compound & symmetry & system & theory & remark & result \\
\hline
(100)-oriented Rh$_2$EuGe$_2$ surface & I4/mmm, no. 139 & 6.2 Å thick film & DFT (PBEsol) & - & electronic density of states near the Fermi level (within about 0.2 eV) 1.298 states/eV per atom; DOS spin polarization near E$_F$ 61.34 %; largest atomic spin magnetic moment 6.836 μB \\
LaCuF6 & R-3m & - & r2SCAN meta-GGA & - & effective mass of electrons in the (001) plane 20 m₀; electron mass parallel to the c-axis 45 m₀ \\
C10H14DyN3O10 & P-1 & - & r2SCAN+rVV10 shifted to the HSE06 gap & - & RI (long-wavelength limit) 1.67; high-frequency dielectric constant ε$_∞$ 2.79; index of refraction at 589 nm 1.70; Δn(λ → ∞) 0.145; optical birefringence at 589 nm 0.161; Abbe number 29 \\
YZrIr & P-62m & - & r2SCAN meta-GGA & - & yttrium 4d density of states at the Fermi energy per eV per yttrium atom 0.76; zirconium 4d density of states at the Fermi energy per eV per zirconium atom 1.08; iridium 5d density of states at the Fermi energy per eV per iridium atom 0.28 \\
SrTeS2 & C2/c & - & r2SCAN+rVV10 & - & sulfur electric field gradient (V$_{zz}$) 21.6 ×10²¹ V/m²; η of the EFG at S 0.18; modulus of the sulfur nuclear quadrupole coupling e²Qq/h 36.2 MHz; highest NQR transition frequency for S 18.2 MHz \\
AlZn$_2$Ni$_6$ & P$\bar{6}$2m, no. 189 & - & r2SCAN meta-GGA & - & width of the energy range where the principal components of Re ε differ in sign 0.00 eV; ⟨ε$_2$^inter⟩ (800–2500 nm) 47 \\
SrFeNiAs2 & I-4m2 & - & r2SCAN meta-GGA & - & density of electronic states at ε$_F$ 0.47 per eV per atom \\
Cu$_{15}$Ni & P$\bar{6}$m2, no. 187 & neutral interstitial O atom (O$_{\mathrm{i}}$), 48-atom supercell, Cu-rich conditions & SOGGA11 & doubtful: it includes the strain energy of another functional's geometry & ΔE$_f$ 1.40 eV \\